WTi2S5Te [P3m1] was studied in rVV10, where its density of states within about 0.2 eV of the Fermi energy equals 0.642 states/eV per atom and its maximum atom-resolved spin moment equals 0.065 μ_B.

SrNiIn3 [I4mm] was studied in r²SCAN, where its formation energy per atom equals -0.4 eV atom⁻¹.

K on Ba's site in BaAuSF [Cmme] was studied in r2SCAN with HSE06 band edges, where its ε(0/-1) − Ev equals 0.05 eV and its Ec − ε(0/-1) equals 2.31 eV.

Within r2SCAN+rVV10, KMgF3(110) [Pm-3m]/CuGaSe2(101) [I-42d], fit 2 is found to have a separation work of 0.618 J m⁻², a smallest cross-interface atomic separation of 1.96 angstrom and an interface dipole of -0.941 eV.

the Ta2AlC/Si(100) interface was studied in r2SCAN with HSE06 band edges (remark: this method failed its lab check), where its n-type barrier height equals 0.22 eV and its p-type barrier height equals 0.90 eV.

Re on ZnO(10-10) was studied in r2SCAN with HSE06 band edges (remark: this method failed its lab check), where its n-type barrier height equals -0.06 eV and its p-type barrier height equals 2.56 eV.

Within HSE06, TiNbWAl [P4mm] is found to have a computed E_gap of 0.0 eV.

Hf2NiSi2 [Immm] was studied in r²SCAN, where its density of states within about 0.2 eV of the Fermi energy equals 0.574 states/eV per atom.

Within r2SCAN+rVV10, Cs5Br4F [I4] is found to have a formation energy per atom of -2.2 eV atom⁻¹.

Within HSE06 + spin-orbit coupling, valence-band holes in C4H8Li2O8 [P-1] is found to have a maximum PF/τ at room temperature of 20 ×10¹⁰ W/(m K² s) and a maximum PF/τ at 600 K of 19 ×10¹⁰ W/(m K² s).

In the lab, InSb (F-43m) shows a thermal conductivity of 0.166 W/(cm K), or 16.6 W/(m K) (298 K), a thermal conductivity of 15.5 W/(m K) and a thermal conductivity of 0.16 W/(cm K) (300 K, lattice part, n-type). wurtzite indium(III) antimonide was studied in PBEsol, where its softest optical mode frequency at q = 0 (negative if unstable) equals 28.09 cm⁻¹, its isotropic average of the lattice thermal conductivity tensor at room temperature equals 10.48 W/mK, its κ_lat ⊥ c at room temperature equals 10.17 W/mK, its c-axis lattice thermal conductivity at room temperature equals 11.09 W/mK and its mean κ_lat of the monoisotopic crystal at room temperature equals 10.53 W/mK.

Valence-band holes in zirconium(I) chloride [R-3m] was studied in HSE06 + spin-orbit coupling, where its maximum PF/τ at room temperature equals 1.6 ×10¹⁰ W/(m K² s), its maximum PF/τ at 600 K equals 3.2 ×10¹⁰ W/(m K² s) and its maximum PF/τ at 900 K equals 4.4 ×10¹⁰ W/(m K² s).

Within r2SCAN with HSE06 band edges, interstitial Y (Y_i) in scheelite-type yttrium vanadate (growth conditions most conducive to defect formation) (remark: further charges may be stable) is found to have a formation energy in the +3 charge state with the Fermi level at the valence band maximum of -3.17 eV, a formation energy in the +2 charge state with the Fermi level at the valence band maximum of -1.84 eV and a formation energy in the 0 charge state with the Fermi level at the valence band maximum of 4.14 eV.

Within r2SCAN+rVV10, a-Pb-Te-O (cation ratio Pb:Te = 50:50) (remark: a learned potential made the glass) is found to have a ρ of 7.00 g/cm^3.

Within LDA, PbVS3 [Cmc21] (ferromagnetic (100) sheets with alternating magnetization) is found to have a computed E_gap of 0.0 eV.

BaAu4Zn2 [I4/mmm] was studied in r²SCAN, where its ε1 at 633 nm equals -3.5 and its imaginary part of the relative permittivity at 633 nm equals 25.

Within r²SCAN, K3Ca2RuO6 [C2/m] is found to have a K-projected mean phonon frequency of 151 cm⁻¹, a Ca-projected mean phonon frequency of 237 cm⁻¹, a Ru-projected mean phonon frequency of 244 cm⁻¹ and an O-projected mean phonon frequency of 385 cm⁻¹.

Within r²SCAN, Sc2MgNi3 [P4/mmm] is found to have an average Sc Bader charge of 1.48 e, an average Mg Bader charge of 1.55 e and an average Ni Bader charge of -1.50 e.

Within r2SCAN+U, Ni2Mn3Ti(PO4)6 [P1] is found to have an opposite-spin valence band edge below the VBM of 0.02 eV and an onset of opposite-spin states above the bottom of the conduction band of 0.79 eV.

CuBC4N4 [P-43m] was studied in r²SCAN, where its max. longitudinal piezo coefficient e equals 0.12 C m⁻², its maximum longitudinal piezoelectric strain coefficient equals 5.8 pC/N, its largest shear piezoelectric modulus d equals 10.1 pC/N, its hydrostatic piezoelectric strain coefficient (magnitude) equals 0.0 pC/N, its maximum longitudinal piezoelectric voltage coefficient equals 193 mV m/N and its maximum thickness-mode electromechanical coupling coefficient k_t² equals 0.6 %.

Within r2SCAN+U, potassium nickel phosphate [Pna21] is found to have a modulus of elasticity in shear of 29.1 GPa, an E of 74.9 GPa, a transverse contraction ratio of 0.29, a mass density of 3.26 g/cm^3, a bulk modulus B of 58.8 GPa and an A^U of 0.29.

YAgS2 [Pnma] was studied in r²SCAN, where its r2SCAN Eg w/o SOC equals 2.57 eV.

Within r²SCAN, ZnIn2Ga2 [P4/mbm] is found to have a width of the hyperbolic frequency range of 0.00 eV and an average interband ε₂ between 800 and 2500 nm of 93.

Zr2ZnO [Cmcm] was studied in N12, where its computed E_gap equals 0.0 eV.